DFT results

Calculations on AgSnSi$_{2}$Te$_{6}$ [C2/c] with r2SCAN+rVV10 yield a Te 5s electron count per atom (filled states) of 1.8, a Te 5s-band center vs. E$_{F}$ (occupied states) of -11.18 eV, a Te 5p electron count per atom (filled states) of 4.3 and a Te 5p-band center vs. E$_{F}$ (occupied states) of -2.69 eV.
Calculations on Ca3LaV4O12 [Pm] with r2SCAN+U yield a single-crystal elastic constant C46 of 3.0 GPa.
With PET-OMat-S (machine-learned potential), we obtain for Zn$_{2}$LaBiO$_{6}$ [R$\bar{3}$] (applied [11$\bar{2}$0]–[1$\bar{1}$00] shear of +1.8%) an energy relative to the unstrained structure of 0.526 meV per atom and a shear stress τ of 0.806 GPa.
Calculations on MgTi$_{4}$GaC$_{2}$ [P$\bar{6}$m2] with r²SCAN yield a Ti 3d electron count per atom (filled states) of 2.8, a Ti 3d-band center vs. E$_{F}$ (occupied states) of -2.09 eV, a Ga 4s electron count per atom (filled states) of 1.2, a Ga 4s-band center vs. E$_{F}$ (occupied states) of -5.81 eV, a Ga 4p electron count per atom (filled states) of 2.3 and a Ga 4p-band center vs. E$_{F}$ (occupied states) of -2.43 eV.
Calculations on Sc$_{2}$MgCSb [P4/mmm] with r²SCAN yield a color coordinate L* of 68, a CIELAB a* (+ red, − green) of 1, a b* value of -5 and a metric chroma C*$_{ab}$ of 5.
With r²SCAN, we obtain for Co$_{2}$FeAl [P4/mmm] an rms vibrational amplitude of cobalt in the c direction at 298 K of 0.058 Å, an rms thermal displacement of Co atoms normal to the c axis at 298 K of 0.059 Å, an rms vibrational amplitude of iron in the c direction at 298 K of 0.058 Å, an rms thermal displacement of Fe atoms normal to the c axis at 298 K of 0.057 Å, an rms vibrational amplitude of aluminum in the c direction at 298 K of 0.063 Å and an rms thermal displacement of Al atoms normal to the c axis at 298 K of 0.063 Å.
With r2SCAN with HSE06 band edges, we obtain for the point defect Cr$_{Ge}$ in ordered CdGe$_{0.5}$Si$_{0.5}$P$_{2}$ [I$\bar{4}$] a (+/0) charge transition level above the VBM of 0.09 eV, a (+/0) charge transition level below the CBM of 2.00 eV, a (0/-) charge transition level above the VBM of 1.18 eV, a (0/-) charge transition level below the CBM of 0.91 eV, a (-/2-) charge transition level above the VBM of 1.80 eV and a (-/2-) charge transition level below the CBM of 0.29 eV.
With r²SCAN, we obtain for BaAg$_{2}$Ga$_{3}$ [Cmcm] a plasma frequency of 2.97 eV, a r.m.s. Fermi speed of 5.29 ×10⁵ m/s, a ρ$_{0λ}$ product of 31.1 ×10⁻¹⁶ Ω m², a smallest principal plasma frequency of 1.98 eV, a maximum plasma frequency of 3.39 eV and an electrical resistivity times electron mean free path (ρ·λ) for transport along the best axis of 24.9 ×10⁻¹⁶ Ω m².
Calculations on Li4Sn [R-3m] with r²SCAN yield a modulus of rigidity (G) of 15 GPa and a Young modulus of 38 GPa.
Calculations on Nb–Al–O glass (21.6 at.% Nb, 9.7 at.% Al and 68.7 at.% O) with r2SCAN+rVV10 (remark: a learned potential made the glass) yield a density ρ of 3.921 g/cm³, a Young modulus of 75.190 GPa, a mean cation coordination number of 5.161, an avg. bond length of 1.911 Å and a formation energy of -2.924 eV atom⁻¹.
With r2SCAN+rVV10, we obtain for PuI$_{2}$F [R3m] a Pu-site μ$_{spin}$ magnitude (incl. SOC) of 4.33 μB and a total spin magnetic moment with spin-orbit coupling of 4.85 μB per formula unit.
Calculations on the (001) surface of MgTi2O4 [Cmcm] with r2SCAN+rVV10 yield a specific surface energy of 1.50 J/m^2.
Calculations on SnV$_{3}$O$_{8}$ [Cm] with r2SCAN+U yield a valence-band effective DOS at 300 K of 8.3e+20 per cm³, a VB1–VB2 splitting in the spin channel of the VBM of 0.33 eV and an absolute energy difference between the majority- and minority-spin VBMs of 1.97 eV.
With r2SCAN+rVV10, we obtain for AuGeSb [C2] an avg. Bader charge (Au) of -0.53 e, an avg. Bader charge (Ge) of 0.28 e and an avg. Bader charge (Sb) of 0.25 e.
Calculations on rhombohedral LaMgAu4Zn2 [R-3m] with r²SCAN yield a plasma frequency of 5.46 eV, a r.m.s. Fermi speed of 7.46 ×10⁵ m/s, a ρ$_{0λ}$ product of 13.2 ×10⁻¹⁶ Ω m², a smallest principal plasma frequency of 3.42 eV, a maximum plasma frequency of 6.24 eV and an electrical resistivity times electron mean free path (ρ·λ) for transport along the best axis of 10.4 ×10⁻¹⁶ Ω m².
Calculations on KBPO$_{4}$F [Cc] with r²SCAN yield a mean K on-site force constant of 37 N/m, a mean B on-site force constant of 527 N/m, a mean P on-site force constant of 1060 N/m, a mean O on-site force constant of 418 N/m and a mean F on-site force constant of 206 N/m.
With r2SCAN+U, we obtain for FeSO3 [R-3] (at 600 K) a phonon frequency at which cumulative κ$_{lat}$ reaches 50% of the total of 54 cm⁻¹ and a phonon frequency at which cumulative κ$_{lat}$ reaches 90% of the total of 159 cm⁻¹.
Calculations on Rb$_{2}$CrBr$_{4}$Cl$_{2}$ [Cmme] with HSE06 yield a max. abs. magnetic moment per Cr atom (within atomic spheres) of 2.78 μB and a max. abs. magnetic moment per Br atom (within atomic spheres) of 0.24 μB.
With r2SCAN shifted to the HSE06 gap, we obtain for Na2PdF4 [P21/c] a RI at 589 nm (vibration direction 29° from a) of 1.49, a n at 589 nm along the indicatrix axis 33° from the crystallographic c axis of 1.58 and a n$_{b}$(589 nm) of 1.59.
Calculations on Mn$_{2}$CuGa$_{4}$ [I4/mmm] with r²SCAN yield a relative change in magnetic moment per unit volumetric strain, (dM/M)/(dV/V) of 0.86 and an inverse volume compressibility of 91.6 GPa.
Calculations on FePd$_{9}$Ag$_{2}$ [P4/mmm] with r2SCAN+SOC yield a magnetocrystalline anisotropy coefficient of -0.65 MJ/m³, an E$_{MAE}$ of -0.74 meV per magnetic atom and a spin magnetization of 0.36 T.
With rVV10, we obtain for ordered GeSe$_{0.5}$S$_{0.5}$ [Cm] (remark: doubtful: it relaxed to a cell whose proportions differ from the given one's by over 8%) an E$_{form}$ of -0.32 eV atom⁻¹.
With r²SCAN, we obtain for Y$_{5}$GaSe$_{4}$ [I4/m] a room-temperature resistivity of 28.0 μΩ·cm.
With r²SCAN, we obtain for Al$_{2}$TaC$_{2}$ [Immm] (at p = 4.5 GPa) a lattice parameter a of 3.071 Å, a b of 3.995 Å, a c lattice constant of 9.446 Å, a density ρ of 7.420 g/cm³, a mean distance to the closest neighbouring atom of 2.043 Å and a min. Ta–1NN distance of 2.170 Å.